Calculated properties

When rhombohedral silver bismuth sulfide (space group R-3m) is calculated with GGA-PBEsol, the unit cell volume (hexagonal axes) is 254.7 Å³, the number of formula units Z is 3 and the volume per atom is 21.23 Å³.
When monoclinic Ni2AuAgSb4 (space group P2/m) is calculated with r²SCAN, the unit cell volume is 163.6 Å³, the number of formula units Z is 1 and the volume per atom is 20.46 Å³.
We ran r²SCAN on cubic Ca6MnCu22 (space group Fm-3m) and found that its unit cell volume is 1808 Å³ and its number of atoms in the cell is 116.
We ran GGA-PBEsol on orthorhombic CaAu5Si2 (space group Immm) and found that its unit cell volume is 297.1 Å³ and its number of formula units Z is 2.
We ran r2SCAN+SOC on tetragonal CaYSn2 (space group P4/mmm) and found that its unit cell volume (4 atoms) is 108.9 Å³ and its volume per atom is 27.24 Å³.
When orthorhombic ScPdP (space group Pnma) is calculated with r²SCAN, the unit cell volume (12 atoms) is 189.3 Å³.
When cubic Ba2GdSbO6 (space group Fm-3m) is calculated with MACE-MPA-0 (machine-learned potential), the unit cell volume is 630.3 Å³, the number of atoms in the cell is 40 and the volume per atom is 15.76 Å³.
When tetragonal Fe4Sn3 (space group I4/mmm) is calculated with GGA-PBEsol, the unit cell volume is 227.4 Å³ and the number of formula units Z is 2.
When Cs2TlCrF6 (space group Fm-3m) is calculated with r2SCAN+rVV10, the unit cell volume is 751.7 Å³ and the number of formula units Z is 4.
When orthorhombic silicon (space group Cmcm) is calculated with r2SCAN+SOC, the unit cell volume (4 atoms) is 59.93 Å³.
When PF3 (space group Ama2) is calculated with r2SCAN+D3(BJ) (remark: doubtful: two programs disagree under rev-vdW-DF2), the unit cell volume (Z = 4) is 260.6 Å³ and the volume per atom is 16.28 Å³.
We ran r2SCAN+rVV10 on rhombohedral ScSbS3 (space group R3c) and found that its unit cell volume (hexagonal axes, 30 atoms) is 711.0 Å³.
We ran r2SCAN+SOC on orthorhombic Au3Ag (space group Fmmm) and found that its unit cell volume (16 atoms) is 276.9 Å³ and its volume per atom is 17.30 Å³.
When rhombohedral Li3PaNp3S8 (space group R-3m) is calculated with r²SCAN, the unit cell volume (hexagonal axes) is 1051 Å³, the number of atoms in the cell is 45 and the volume per atom is 23.36 Å³.
We ran r2SCAN+rVV10 on orthorhombic TaW3Ir2 (space group Cmmm) and found that its unit cell volume (Z = 2) is 186.4 Å³ and its volume per atom is 15.54 Å³.
We ran mBEEF on chalcopyrite lithium gallium selenide and found that its unit cell volume (16 atoms) is 374.4 Å³.
We ran SOGGA on orthorhombic KIn2 (space group Imma) and found that its unit cell volume is 367.4 Å³ and its number of atoms in the cell is 12.
We ran PBE+U on trigonal Ba2NiOsO6 (space group P-3m1) and found that its unit cell volume (Z = 3) is 413.1 Å³.
We ran GGA-PBE on tetragonal Pb2SSe (space group P4mm) and found that its unit cell volume is 115.1 Å³ and its number of formula units Z is 1.
We ran r²SCAN on tetragonal ordered In0.5Ga4.5Sn (space group P4/mmm) and found that its unit cell volume is 246.6 Å³ and its number of atoms in the cell is 12.
We ran GGA-PBEsol on HfSn3O8 (space group P-42m) and found that its unit cell volume (Z = 1) is 135.5 Å³ and its volume per atom is 11.29 Å³.
When monoclinic Sn2Ge5S7 (space group C2/m) is calculated with WC, the unit cell volume is 589.4 Å³ and the number of atoms in the cell is 28.
When NbSe2 (space group P63/mmc) is calculated with DFT-LDA, the unit cell volume is 121.6 Å³, the number of formula units Z is 2 and the volume per atom is 20.26 Å³.
We ran r2SCAN+rVV10+SOC on AgCuIn2Se4 (space group I-4) and found that its unit cell volume is 413.2 Å³ and its number of formula units Z is 2.
When cubic LiMg2La (space group Fm-3m) is calculated with SevenNet-0 (machine-learned potential), the unit cell volume (Z = 4) is 431.0 Å³ and the volume per atom is 26.94 Å³.
When tetragonal tantalum phosphide (space group I4_1md) is calculated with PET-OMAD-S+D3(BJ) (machine-learned potential), the unit cell volume is 119.8 Å³ and the number of formula units Z is 4.
When orthorhombic FrPbI3 (space group Pnma) is calculated with r2SCAN+rVV10, the unit cell volume (20 atoms) is 957.0 Å³.
When monoclinic cadmium tetraphosphide (space group P2_1/c) is calculated with r2SCAN+rVV10, the unit cell volume is 204.0 Å³ and the number of atoms in the cell is 10.
We ran GGA-PBEsol on Ta2Mo5 (space group C2/m) and found that its unit cell volume is 222.6 Å³, its number of formula units Z is 2 and its volume per atom is 15.90 Å³.
When monoclinic Na2Sr2TeO6 (space group C2/m) is calculated with r²SCAN, the unit cell volume is 365.9 Å³ and the number of atoms in the cell is 22.
When tetragonal Li4Pd3 (space group I4/mmm) is calculated with vdW-DF-cx, the unit cell volume is 186.6 Å³ and the number of formula units Z is 2.
We ran GGA-PBE on monoclinic RuOs (space group C2/m) and found that its unit cell volume is 112.1 Å³ and its number of formula units Z is 4.